First-principles data

Sn2InN (R3m)
functional: MS-B86bl
unit cell volume (hexagonal axes): 249.9 Å³
number of formula units Z: 3
volume per atom: 20.82 Å³

PdGe (P213)
functional: DFT-LDA
conventional cell volume: 120.2 Å³
number of atoms in the cell: 8

Co2MnGe (Fm-3m)
functional: DFT (PBE)
volume of the unit cell: 188.6 Å³
number of formula units Z: 4

tetragonal BaB2S4 (P4/nbm)
functional: DFT (r2SCAN)
unit cell volume: 301.6 Å³
number of formula units Z: 2

tetragonal Mg2CoAg (P4/mmm)
functional: DFT-LDA
unit-cell volume: 58.86 Å³
number of formula units Z: 1

orthorhombic TiTa2Fe2CoAs3 (Imm2)
functional: DFT (r2SCAN)
unit cell volume: 267.8 Å³
number of formula units Z: 2

monoclinic Mg5SnS5Se (Pm)
functional: PET-OMat-S (machine-learned potential)
cell volume V (12 atoms): 235.7 Å³

orthorhombic Ba2LaMn3O7 (Pmmm)
functional: PBE+U
cell volume V (Z = 1): 198.5 Å³

rhombohedral Au6CuAgSn6 (R3)
functional: PET-OMat-S (machine-learned potential)
cell volume (hexagonal axes, 42 atoms): 995.1 Å³
volume per atom: 23.69 Å³

tetragonal Sr2CuO2Br2 (I4/mmm)
functional: r²SCANh
cell volume: 283.5 Å³
number of formula units Z: 2

orthorhombic Pb2Mn2Si2O9 (Pca21)
functional: r²SCAN+U
unit-cell volume (Z = 4): 781.2 Å³

cubic Sc4C3 (I-43d)
functional: r²SCAN+rVV10
unit cell volume: 370.4 Å³
number of atoms in the cell: 28
volume per atom: 13.23 Å³

hexagonal GeO2
functional: MACE-MPA-0 (machine-learned potential)
cell volume: 129.3 Å³
number of atoms in the cell: 9

trigonal CoCuAl3 (P3m1)
functional: DFT (PBE)
volume of the unit cell: 71.26 Å³
number of atoms in the cell: 5

tetragonal AgCuZnGeTe4 (I-4)
functional: r²SCAN+rVV10
volume of the unit cell: 453.6 Å³
number of atoms in the cell: 16

hexagonal GaSe (P-6m2)
functional: rev-vdW-DF2
conventional cell volume (8 atoms): 200.1 Å³
volume per atom: 25.01 Å³

Y2GaH2 (P-3m1)
functional: DFT (r2SCAN)
unit cell volume: 86.25 Å³
number of formula units Z: 1

rhombohedral Ge5Si9 (R3m)
functional: PET-OMAD-S (machine-learned potential)
unit cell volume (hexagonal axes): 876.5 Å³
number of atoms in the cell: 42
volume per atom: 20.87 Å³

orthorhombic TlTaS3 (Pnma)
functional: AM05
cell volume V: 463.2 Å³
number of atoms in the cell: 20

orthorhombic KAuS (Cmcm)
functional: PET-OMAD-S (machine-learned potential)
conventional cell volume (Z = 4): 323.2 Å³
volume per atom: 26.94 Å³

rhombohedral SnGe14Si (R3m)
functional: DFT (r2SCAN)
unit cell volume (hexagonal axes): 1123 Å³
number of formula units Z: 3

TiSi2O6 (C222)
functional: r²SCAN+SOC
unit cell volume: 280.2 Å³
number of atoms in the cell: 18
volume per atom: 15.57 Å³

cubic Ca4TeSe3 (Pm-3m)
functional: DFT-LDA
unit-cell volume: 208.8 Å³
number of formula units Z: 1

hexagonal Mo2N3 (P6322)
functional: DFT (r2SCAN)
volume of the conventional unit cell: 219.6 Å³
number of atoms in the cell: 20